## monoclinic NiPdGaF$_6$ (C2/c, monoclinic), at 300 K
r2SCAN+U results
frequency below which heat is carried (50%): 48 cm-1
frequency below which heat is carried (90%): 160 cm-1

## tetragonal MnSnGeO$_6$ (P4$_2$nm, tetragonal), at 300 K
r2SCAN+U results
frequency below which heat is carried (50%): 90 cm-1
frequency below which heat is carried (90%): 218 cm-1

## rhombohedral In$_4$SnSe$_8$ (R3m, rhombohedral), at 300 K
r2SCAN+rVV10 results
frequency below which heat is carried (50%): 22 cm-1
frequency below which heat is carried (90%): 60 cm-1

## rhombohedral ZnSnSbAs (R3m, rhombohedral), at 600 K
r2SCAN+rVV10 results
frequency below which heat is carried (50%): 37 cm-1
frequency below which heat is carried (90%): 73 cm-1

## rhombohedral Li$_7$SbO$_6$ (R3, rhombohedral), at 300 K
DFT-r2SCAN results
frequency below which heat is carried (50%): 78 cm-1
frequency below which heat is carried (90%): 145 cm-1

## τ-boride Co$_{20}$Al$_3$B$_6$, at 600 K
DFT-r2SCAN results
frequency below which heat is carried (50%): 80 cm-1
frequency below which heat is carried (90%): 170 cm-1

## tetragonal Cu$_2$FeGeS$_4$ (I$\bar{4}$2m, tetragonal), at 300 K
DFT-r2SCAN results
frequency below which heat is carried (50%): 42 cm-1
frequency below which heat is carried (90%): 75 cm-1

## monoclinic ZnSeF (C2, monoclinic), at 300 K
DFT-r2SCAN results
frequency below which heat is carried (50%): 31 cm-1
frequency below which heat is carried (90%): 72 cm-1

## Pt2Sn3 (P63/mmc), at 300 K
DFT-r2SCAN results
frequency below which heat is carried (50%): 43 cm-1
frequency below which heat is carried (90%): 81 cm-1

## defect chalcopyrite CdGa$_2$Se$_4$, at 300 K
r2SCAN+rVV10 results
frequency below which heat is carried (50%): 32 cm-1
frequency below which heat is carried (90%): 60 cm-1

## triclinic CaFeP$_2$O$_7$ (P$\bar{1}$, triclinic), at 300 K
r2SCAN+U results
frequency below which heat is carried (50%): 106 cm-1
frequency below which heat is carried (90%): 344 cm-1

## orthorhombic PdTiO$_4$ (Cmmm, orthorhombic), at 600 K
DFT-r2SCAN results
frequency below which heat is carried (50%): 125 cm-1
frequency below which heat is carried (90%): 304 cm-1

## monoclinic Ta$_3$SBr$_7$ (Cm, monoclinic), at 300 K
r2SCAN+rVV10 results
frequency below which heat is carried (50%): 34 cm-1
frequency below which heat is carried (90%): 70 cm-1

## CsNa2Be6(BO3)5 (C2), at 300 K
DFT-r2SCAN results
frequency below which heat is carried (50%): 340 cm-1
frequency below which heat is carried (90%): 597 cm-1

## rhombohedral KLi$_3$B$_4$O$_8$ (R$\bar{3}$, rhombohedral), at 300 K
DFT-r2SCAN results
frequency below which heat is carried (50%): 57 cm-1
frequency below which heat is carried (90%): 122 cm-1

## trigonal ScSiTe$_3$ (P$\bar{3}$1m, trigonal), at 300 K
r2SCAN+rVV10 results
frequency below which heat is carried (50%): 38 cm-1
frequency below which heat is carried (90%): 70 cm-1

## orthorhombic V$_2$B$_3$ (Cmcm, orthorhombic), at 300 K
DFT-r2SCAN results
frequency below which heat is carried (50%): 141 cm-1
frequency below which heat is carried (90%): 232 cm-1

## perovskite GdScO$_3$, at 300 K
DFT-r2SCAN results
frequency below which heat is carried (50%): 56 cm-1
frequency below which heat is carried (90%): 258 cm-1

## tetragonal HgZnTe$_2$ (I$\bar{4}$2d, tetragonal), at 300 K
r2SCAN+rVV10 results
frequency below which heat is carried (50%): 17 cm-1
frequency below which heat is carried (90%): 74 cm-1

## Ni2O(SO4) (C2/m), at 300 K
r2SCAN+U results
frequency below which heat is carried (50%): 57 cm-1
frequency below which heat is carried (90%): 284 cm-1

## triclinic CrV$_3$Se$_6$ (P$\bar{1}$, triclinic), at 300 K
DFT-r2SCAN results
frequency below which heat is carried (50%): 49 cm-1
frequency below which heat is carried (90%): 134 cm-1

## orthorhombic TbMoB$_4$ (Pbam, orthorhombic), at 300 K
DFT-r2SCAN results
frequency below which heat is carried (50%): 83 cm-1
frequency below which heat is carried (90%): 140 cm-1